First-principles data

Formula & Space group & Functional & Result \\
\hline
RbSnAs & R3m & HSE12 & conventional cell volume (hexagonal axes) 302.2 Å³; number of atoms in the cell 9 \\
Rh$_4$NiPdZn$_6$ & I4/mmm & r2SCAN meta-GGA & volume of the unit cell 316.8 Å³; number of atoms in the cell 24; volume per atom 13.20 Å³ \\
Rb$_2$KRhF$_6$ & Fm-3m & rev-vdW-DF2 & conventional cell volume (Z = 4) 710.9 Å³; volume per atom 17.77 Å³ \\
HfGeN$_2$ & P4/mmm & DFT (PBE) & unit cell volume (Z = 1) 47.95 Å³ \\
Zn3MoO5 & Cmc21 & r2SCAN meta-GGA & volume of the unit cell 1228 Å³; number of formula units Z 12 \\
AlTi$_7$N$_8$ & Fm-3m & r2SCAN meta-GGA & unit cell volume (Z = 4) 598.4 Å³; volume per atom 9.350 Å³ \\
Hf$_2$Co$_3$Ni$_4$ & Fmmm & r2SCAN meta-GGA & volume of the conventional unit cell 453.2 Å³; number of formula units Z 4; volume per atom 12.59 Å³ \\
HfSn$_3$S$_5$Se$_3$ & Pm & HSE06+D3 & cell volume V 295.8 Å³; number of atoms in the cell 12 \\
LaTiNO$_2$ & I2$_1$2$_1$2$_1$ & DFT (PBEsol) & unit cell volume (20 atoms) 241.2 Å³; volume per atom 12.06 Å³ \\
iron(II) sulfide (FeS) & P321 & r2SCAN meta-GGA & unit-cell volume 179.9 Å³; number of atoms in the cell 12 \\
Ti4MnBi2 & I4/mcm & r2SCAN+rVV10 & volume of the conventional unit cell (Z = 4) 552.2 Å³ \\
Na2Mg2CO & R3m & SevenNet-0 (machine-learned potential) & conventional cell volume (hexagonal axes) 281.7 Å³; number of formula units Z 3 \\